First-principles data

| Crystal | Space group | measured | Method | Remark | Result |
|---|---|---|---|---|---|
| AuCa2Pd2 | Immm | - | r2SCAN | - | E_above_hull 7 meV atom⁻¹; cohesion energy 3.92 eV/atom; total density of states (TDOS) at E_F 0.30 per eV per atom; γ_band 3.50 mJ/(mol K²); calculated density 7.55 g/cm3; ΔE_f with SOC -0.762 eV/atom |
| sodium orthogermanate (Na4GeO4) | P-1 | - | r2SCAN | - | constant-volume heat capacity at 50 K 27.9 J/(mol K); constant-volume heat capacity at 100 K 87.3 J/(mol K); constant-volume heat capacity at 200 K 153.9 J/(mol K); constant-volume heat capacity at 298 K 182.7 J/(mol K); constant-volume heat capacity at 600 K 211.5 J/(mol K); constant-volume heat capacity at 1000 K 219.6 J/(mol K) |
| Ba2PdRb6 | P-3m1 | - | r2SCAN+rVV10, harmonic, at constant volume | - | constant-volume heat capacity at 298 K (r2SCAN, harmonic approximation) 223.2 J/(mol K) |
| Ta4Ti | R-3m | - | PBEsol+DMFT | - | linear specific heat coefficient γ 18.340 mJ/(mol K²) |
| Ag2CuS4Sb | I-42m | - | r2SCAN | - | E_above_hull 33 meV atom⁻¹; cohesion energy 3.20 eV/atom; total density of states (TDOS) at E_F 0.004 per eV per atom; γ_band 0.064 mJ/(mol K²); calculated density 4.91 g/cm3; ΔE_f with SOC -0.200 eV/atom |
| zinc telluride (ZnTe) | - | heat capacity = 51 J/(mol K) (sphalerite, 298 K) | r2SCAN+rVV10 | - | constant-volume heat capacity at 50 K 20.6 J/(mol K); constant-volume heat capacity at 100 K 36.8 J/(mol K); constant-volume heat capacity at 200 K 46.0 J/(mol K); constant-volume heat capacity at 298 K 48.0 J/(mol K); constant-volume heat capacity at 600 K 49.4 J/(mol K); constant-volume heat capacity at 1000 K 49.8 J/(mol K) |
| indium oxide (In2O3) | Pbca | In2O3 (Ia-3): heat capacity = 92 J/(mol K) (298.15 K) | r2SCAN | - | constant-volume heat capacity at 50 K 15.5 J/(mol K); constant-volume heat capacity at 100 K 42.0 J/(mol K); constant-volume heat capacity at 200 K 80.5 J/(mol K); constant-volume heat capacity at 298 K 99.5 J/(mol K); constant-volume heat capacity at 600 K 117.5 J/(mol K); constant-volume heat capacity at 1000 K 122.0 J/(mol K) |
| HfZr2Pd4As4 | Pm | - | r2SCAN | - | E_above_hull 1 meV atom⁻¹; cohesion energy 5.05 eV/atom; total density of states (TDOS) at E_F 0.10 per eV per atom; γ_band 2.5 mJ/(mol K²); calculated density 9.05 g/cm3; ΔE_f with SOC -0.901 eV/atom |
| a-Ni60Hf31Ta9 | - | - | r2SCAN | a learned potential made the glass; some cells are partly ordered | total density of states (TDOS) at E_F 0.71 per eV per atom; unrenormalized Sommerfeld coefficient γ 2.0 ×10⁻⁴ k_B/K per atom |
| In6Pt4Y | I-42m | - | r2SCAN | - | E_above_hull 53 meV atom⁻¹; cohesion energy 4.46 eV/atom; total density of states (TDOS) at E_F 0.18 per eV per atom; γ_band 4.7 mJ/(mol K²); calculated density 10.67 g/cm3; ΔE_f with SOC -0.692 eV/atom |
| Ta2NbGa | P4/mmm | - | r2SCAN | - | E_above_hull 88 meV atom⁻¹; cohesion energy 6.49 eV/atom; total density of states (TDOS) at E_F 0.41 per eV per atom; γ_band 3.84 mJ/(mol K²); calculated density 12.74 g/cm3; ΔE_f with SOC -0.198 eV/atom |
| copper scandium oxide (CuScO2) | C2/m | - | PBEsol | doubtful: it relaxed to a cell whose proportions differ from the given one's by over 8% | linear CTE α_avg (300 K) 2.104 ×10⁻⁶ K⁻¹; macroscopic Grüneisen parameter at room temperature 0.342; heat capacity at room temperature under constant pressure 78.80 J/(mol K); third-law entropy at 298.15 K 89.68 J/(mol K) |
| CsPt9CuSiAs2 | Amm2 | - | a learned potential, harmonic, at constant volume, without any electrons' part, on a structure that the potential relaxed and DFT didn't | - | MLIP harmonic C_V(298 K) 332 J/(mol K) |
| Ti7VN8 | Fm-3m | - | r2SCAN | - | constant-volume heat capacity at 50 K 16 J/(mol K); constant-volume heat capacity at 100 K 90 J/(mol K); constant-volume heat capacity at 200 K 219 J/(mol K); constant-volume heat capacity at 298 K 293 J/(mol K); constant-volume heat capacity at 600 K 366 J/(mol K); constant-volume heat capacity at 1000 K 387 J/(mol K) |
| KO12P3Sn2 | R-3 | - | r2SCAN | - | constant-volume heat capacity at 50 K 52 J/(mol K); constant-volume heat capacity at 100 K 128 J/(mol K); constant-volume heat capacity at 200 K 232 J/(mol K); constant-volume heat capacity at 298 K 295 J/(mol K); constant-volume heat capacity at 600 K 387 J/(mol K); constant-volume heat capacity at 1000 K 423 J/(mol K) |
| CoPtZr4 | I422 | - | r2SCAN | - | E_above_hull 42 meV atom⁻¹; cohesion energy 6.01 eV/atom; total density of states (TDOS) at E_F 1.10 per eV per atom; γ_band 15.60 mJ/(mol K²); calculated density 8.81 g/cm3; ΔE_f with SOC -0.488 eV/atom |
| alpha-NaFeO2-type HfN2Sr | R-3m | - | r2SCAN | - | third-law entropy at 298.15 K 92.48 J/(mol K) |
| CoAl2Si2 | C2/m | - | r2SCAN | - | constant-volume heat capacity at 50 K 11.0 J/(mol K); constant-volume heat capacity at 100 K 46.5 J/(mol K); constant-volume heat capacity at 200 K 91.5 J/(mol K); constant-volume heat capacity at 298 K 108.0 J/(mol K); constant-volume heat capacity at 600 K 120.0 J/(mol K); constant-volume heat capacity at 1000 K 123.0 J/(mol K) |
| NiSiSr | P21/c | - | r2SCAN | - | E_above_hull 0.0 meV atom⁻¹; cohesion energy 4.25 eV/atom; total density of states (TDOS) at E_F 0.38 per eV per atom; γ_band 2.67 mJ/(mol K²); calculated density 4.52 g/cm3 |
| SrFeCoSi2 | F222 | - | PBEsol+DMFT | - | linear specific heat coefficient γ 9.220 mJ/(mol K²) |
| Ag2Ca3Sn4 | C2/m | - | r2SCAN | - | E_above_hull 33 meV atom⁻¹; cohesion energy 3.31 eV/atom; total density of states (TDOS) at E_F 0.37 per eV per atom; γ_band 7.83 mJ/(mol K²); calculated density 5.65 g/cm3; ΔE_f with SOC -0.528 eV/atom |
| Nb4O6Sr | P4/mmm | - | r2SCAN | - | E_above_hull 5 meV atom⁻¹; cohesion energy 6.69 eV/atom; total density of states (TDOS) at E_F 0.21 per eV per atom; γ_band 5.4 mJ/(mol K²); calculated density 6.54 g/cm3 |
| AsMg2N3 | Cmc21 | - | r2SCAN | - | constant-volume heat capacity at 50 K 7.2 J/(mol K); constant-volume heat capacity at 100 K 30.6 J/(mol K); constant-volume heat capacity at 200 K 75.0 J/(mol K); constant-volume heat capacity at 298 K 102.6 J/(mol K); constant-volume heat capacity at 600 K 134.4 J/(mol K); constant-volume heat capacity at 1000 K 144.0 J/(mol K) |
| AsNiRh | F-43m | - | PBEsol+DMFT | - | linear specific heat coefficient γ 5.094 mJ/(mol K²) |
| Ce4Ge5Si2 | P2/m | - | r2SCAN | - | E_above_hull 5 meV atom⁻¹; cohesion energy 4.81 eV/atom; total density of states (TDOS) at E_F 0.50 per eV per atom; γ_band 12.9 mJ/(mol K²); calculated density 6.56 g/cm3 |
| Li2PtAl2 | R-3m | - | r2SCAN | - | E_above_hull 0.0 meV atom⁻¹; cohesion energy 3.94 eV/atom; total density of states (TDOS) at E_F 0.24 per eV per atom; γ_band 2.90 mJ/(mol K²); calculated density 6.10 g/cm3; ΔE_f with SOC -0.733 eV/atom |
| Al2As3Ga2Sb | Cmm2 | - | r2SCAN | - | lowest ω_opt(Γ) (< 0 if imaginary) 71.68 cm⁻¹; linear CTE α_avg (300 K) 5.026 ×10⁻⁶ K⁻¹; macroscopic Grüneisen parameter at room temperature 0.664; heat capacity at room temperature under constant pressure 182.72 J/(mol K); third-law entropy at 298.15 K 249.04 J/(mol K) |
| MgSn2O5 | C2/c | - | r2SCAN, harmonic | - | first phonon band gap edge ratio from r2SCAN (upper/lower, 1 when there is no gap) 1; zero-point vibrational energy (ZPVE) from the r2SCAN meta-GGA 70.4 meV atom⁻¹; vibrational entropy S_vib at 298 K (r2SCAN) 139.2 J/(mol K) |
| CuNi2Zn8 | C2/m | - | r2SCAN | - | E_above_hull 57 meV atom⁻¹; cohesion energy 2.40 eV/atom; total density of states (TDOS) at E_F 0.31 per eV per atom; γ_band 8.0 mJ/(mol K²); calculated density 8.32 g/cm3 |
| Ba2Cu12Zn5 | R-3m | - | r2SCAN | - | E_above_hull 98 meV atom⁻¹; cohesion energy 3.07 eV/atom; total density of states (TDOS) at E_F 0.48 per eV per atom; γ_band 21.5 mJ/(mol K²); calculated density 7.71 g/cm3 |
| MoO12Sc6 | R-3 | - | r2SCAN, harmonic, at constant volume | - | constant-volume heat capacity at 298 K (r2SCAN, harmonic approximation) 357 J/(mol K) |
| Cu2F8GaSr | P-1 | - | r2SCAN+U | - | E_above_hull 111 meV atom⁻¹; total density of states (TDOS) at E_F 0.47 per eV per atom; γ_band 13.3 mJ/(mol K²); calculated density 4.53 g/cm3 |